Computed values

## Cu1 In5 Y1 (P4/mmm, #123)
mBEEF results
formation energy per atom: -0.3 eV/atom

## Rh1 Ta1 V1 (P4mm, #99)
r2SCAN meta-GGA results
ε_2 at 0.5 eV excluding the intraband (Drude) term: 72
ε_2 at 0.75 eV excluding the intraband (Drude) term: 46
ε_2 at 1 eV excluding the intraband (Drude) term: 52
ε_2 at 1.25 eV excluding the intraband (Drude) term: 45
ε_2 at 1.5 eV excluding the intraband (Drude) term: 38
ε_2 at 2 eV excluding the intraband (Drude) term: 30

## ordered SrSe0.75S0.25 (R-3m, #166), interstitial H (H(i)), growth conditions giving the lowest defect formation energy
r²SCAN+rVV10 with HSE06 band edges results
formation energy (charge +1, Fermi level at VBM): 0.25 eV
formation energy (charge 0, Fermi level at VBM): 2.52 eV
formation energy (charge -1, Fermi level at VBM): 3.75 eV

## Pnma LaGaO3(100) on Fm-3m HgF2(110)
r²SCAN+rVV10 results
work per unit area to separate the interface into two free surfaces: 1.96 J/m²
d_min (film–substrate): 1.98 Å

## La3Ir2B2N3 (I4/mmm)
r2SCAN meta-GGA results
reflectance at a wavelength of 450 nm: 35 %
reflectance at a wavelength of 550 nm: 34 %
reflectance at a wavelength of 633 nm: 38 %
reflectance at a wavelength of 650 nm: 38 %

## AgScS2 (R-3m)
r²SCAN shifted to the HSE06 gap results
ordinary-ray index of refraction at a wavelength of 589 nm: 2.60
refractive index along the c axis at 589 nm: 2.74

## HfPd6Sn (P4/mmm)
r2SCAN meta-GGA results
EFG tensor eigenvalue V_zz for Hf: 1.15 ×10²¹ V/m²
quadrupole asymmetry parameter for hafnium: 0.00
Hf quadrupolar coupling constant C_Q (absolute value): 93.8 MHz
highest zero-field quadrupole resonance frequency of the Hf nuclei: 20.1 MHz
EFG tensor eigenvalue V_zz for Sn: 1.28 ×10²¹ V/m²
quadrupole asymmetry parameter for tin: 0.00

## F6 K1 Pu1 Sr1 (P-31c, #163)
r2SCAN meta-GGA results
energy above the convex hull: 154 meV/atom
cohesion energy: 5.03 eV/atom
ρ_calc: 4.56 g/cm3
formation enthalpy with spin-orbit coupling: -3.782 eV/atom

## Ag1 Nb3 O8 (Ibam, #72), at a temperature of 300 K
r2SCAN meta-GGA results
upper cut-off frequency enclosing 50% of the integrated spectral thermal conductivity κ(ω) for 100 nm grains: 133 cm-1
upper cut-off frequency enclosing 90% of the integrated spectral thermal conductivity κ(ω) for 100 nm grains: 568 cm-1

## Sr2AlTaO6 (P4/mmm)
DFT-LDA results
remark: doubtful: it includes the strain energy of another functional's geometry
formation energy per atom: -3.7 eV/atom

## Ag1 Sr2 Te3 (Cmcm, #63)
r²SCAN+rVV10 results
average Bader volume of Ag: 23.5 Å3
average Bader volume of Sr: 20.4 Å3
average Bader volume of Te: 44.4 Å3

## lithium orthogermanate (Li4GeO4) (Cmcm, #63), self-localized electron
r2SCAN meta-GGA results
energy gain upon self-trapping: 0.39 eV
level position below the CBM: 2.56 eV
energy cost of the lattice distortion: 2.17 eV
hopping energy barrier E_hop: 0.39 eV

## B4 Co1 W3 (Pmm2, #25)
r2SCAN meta-GGA results
shear modulus G: 192 GPa
modulus of elasticity in tension: 485 GPa
Poisson ratio: 0.26
ρ_calc: 13.9 g/cm3
bulk modulus (K): 342 GPa
universal elastic anisotropy index: 0.10

## Ca3Ni2O7 (Cmc21)
r²SCAN+U results
bulk modulus K: 127 GPa

## ordered GaAs0.875P0.125 (F-43m, #216), O incorporated on the As sublattice (O(As)), Wyck. 4a, frac. coords. 0 0 0
r²SCAN with HSE06 band edges results
remark: further charges may be stable
(+/0) donor level above the valence band: 0.82 eV
(+/0) donor level below the conduction band: 0.67 eV

## H8 Sn1 Sr2 (C2/m, #12), biaxially strained by -1% in the (001) plane
r2SCAN meta-GGA results
atomic volume: 14 A^3/atom

## As1 Au1 Ca1 (P-6m2, #187), ε_[1-100] = -2.4%, uniaxial
r2SCAN meta-GGA results
reflectivity at 589 nm: 41.37 %
refractive index at a wavelength of 589 nm: 3.873
optical extinction coefficient at a wavelength of 589 nm: 1.636
refractive index at a wavelength of 193 nm: 1.574
optical extinction coefficient at a wavelength of 193 nm: 1.430

## Na2PuO2Cl4 (C2/m)
HSE06 hybrid DFT results
computed minimum direct band gap: 2.94 eV

## Ga4 Ir3 Ru1 (Pmmm, #47)
r2SCAN meta-GGA results
reflectance at a wavelength of 450 nm: 44 %
reflectance at a wavelength of 550 nm: 44 %
reflectance at a wavelength of 633 nm: 47 %
reflectance at a wavelength of 650 nm: 47 %

## Ba3 Ca1 O9 Ru2 (P-3m1, #164)
r2SCAN meta-GGA results
Ru quadrupolar coupling constant C_Q (absolute value): 9.09 MHz
highest zero-field quadrupole resonance frequency of the Ru nuclei: 2.73 MHz

## manganese germanium diphosphide chalcopyrite
r2SCAN meta-GGA results
formation energy per atom: -0.3 eV/atom

## Ag1 Sc1 Zn1 (P63/mmc, #194)
r2SCAN meta-GGA results
PDOS(E_F) of scandium 3d orbitals per eV per atom of Sc: 0.87
PDOS(E_F) of silver 4d orbitals per eV per atom of Ag: 0.045
PDOS(E_F) of zinc 3d orbitals per eV per atom of Zn: 0.007

## Cd2 Mg2 S1 Se3 (P3m1, #156)
DFT-LDA results
atomic volume: 25 A^3/atom

## dichromium pentoxide (Cr2O5) (P212121, #19)
r²SCAN+U results
shear modulus G: 35.4 GPa
modulus of elasticity in tension: 84.6 GPa
Poisson ratio: 0.20
ρ_calc: 3.17 g/cm3
bulk modulus (K): 45.3 GPa
universal elastic anisotropy index: 2.3

## B2 Cu1 O6 Pb2 (P21/c, #14), at a temperature of 300 K
r2SCAN meta-GGA results
lattice thermal conductivity along the a axis: 1.7 W/m·K
b-axis lattice thermal conductivity: 1.5 W/m·K
c-axis lattice thermal conductivity: 1.5 W/m·K

## Fe1 Ir4 Rh1 (Pmmm, #47)
r2SCAN meta-GGA results
ε′(633 nm): -23
imaginary part of the relative permittivity at 633 nm: 42

## Sc4 Se1 Te7 Tl4 (R3m, #160)
r²SCANh results
computed energy gap: 0.6 eV

## Sr2ScMg3Sn4 (P-4m2)
r2SCAN meta-GGA results
mean imaginary part of the interband dielectric function from 800 to 2500 nm: 7.3

## Br5 Ga1 Rb4 (I4, #79)
HSE06 hybrid DFT results
computed minimum direct band gap: 4.40 eV
computed band gap with SOC: 4.36 eV

## InBi (P4/nmm), electrons
HSE06+SOC results
thermoelectric power at 300 K and a carrier density of 1e+18 cm⁻³: 35 μV/K
thermoelectric power at 300 K and a carrier density of 1e+19 cm⁻³: 35 μV/K
thermoelectric power at 300 K and a carrier density of 1e+20 cm⁻³: 28 μV/K
thermoelectric power at 300 K and a carrier density of 1e+21 cm⁻³: -32 μV/K

## N3 Sc1 W1 (R3c, #161), vacant W site (Vac(W))
HSE06 hybrid DFT results
remark: further charges may be stable
(2+/6-) transition level above the valence band: 1.93 eV
(2+/6-) transition level below the conduction band: 0.51 eV

## Co4 Fe3 (Cm, #8)
r²SCAN+SOC results
magnetocrystalline anisotropy constant: 0.064 MJ/m³
magnetic anisotropy energy (MAE): 0.0045 meV per magnetic atom
spin part of the magnetisation: 2.37 T